Crystal & Symmetry & System & Theory & Result \\
\hline
SnSe(100) (Pnma)/TlF(100) interface & - & - & r2SCAN+rVV10 & work of separation 0.318 J/m²; shortest distance across 3.44 Å; interface dipole 0.228 eV \\
Sc$_5$S$_7$ & C2/m & - & Meep, on r2SCAN & wire-grid extinction ratio at 365 nm 22.1 dB; wire-grid transmittance at 365 nm 69 % \\
Y$_3$ScCSb$_2$ & Immm & - & r2SCAN & mean interband ε2 from 800 to 2500 nm 16 \\
Sn6SiO8 & F-43m & (100) surface, ending in 2 O over 4 Sn, from the bulk band edges & r2SCAN & surface electron affinity 4.18 eV \\
WSi$_2$C$_3$ & Imm2 & - & r2SCAN & volume 11.2 Å³ per atom \\
Na3CmF8 & I4/mmm & - & r2SCAN & field gradient Vzz (F) 9.70 ×10²¹ V/m²; field gradient's asymmetry (F) 0.05 \\
InGa$_2$N$_3$ & Cc & temp. 600 K & r2SCAN & frequency below which heat is carried in 100 nm grains (50%) 113 cm-1; frequency below which heat is carried in 100 nm grains (90%) 222 cm-1 \\
RhTe(10$\bar{1}$1)/CoGe(001) interface & - & - & r2SCAN+rVV10 & shortest distance across 2.39 Å; contact potential 0.78 eV \\
Ga2O3 & C2/m & Br migration by the interstitial mechanism, β-phase, charge +1 & r2SCAN & migration barrier (along [0 1 0]) 0.15 eV; upper bound on the migration barrier (within the (2 0 -1) plane) 1.84 eV; upper bound on the migration barrier (in all three dimensions) 2.35 eV \\
NaAlP & C2/m & - & r2SCAN with spin–orbit coupling & valence spin splitting 0.00 meV; valence spin splitting coefficient α 0.00 eV Å; conduction spin splitting 0.00 meV; conduction spin splitting coefficient α 0.00 eV Å \\
1T-TiSeS & - & - & r2SCAN+rVV10 & interband ε2 (3 eV) 6.5; interband ε2 (5 eV) 9.4 \\
SmNi4Si & #65 & - & r2SCAN & plasma frequency 4.35 eV; rms Fermi velocity 4.03 ×10⁵ m/s; resistivity times mean free path 11.3 ×10⁻¹⁶ Ω m²; lowest plasma frequency 3.76 eV; highest plasma frequency 4.94 eV; resistivity times mean free path along best axis 9.74 ×10⁻¹⁶ Ω m² \\